wurtzite GeC (P63mc), -2.25% biaxial strain in the (0001) plane, other dimensions held
functional: PBEsol
static permittivity: 10.6

YMnAlO5 (Pbam)
functional: r2SCAN+U and HSE06
static permittivity: 12.2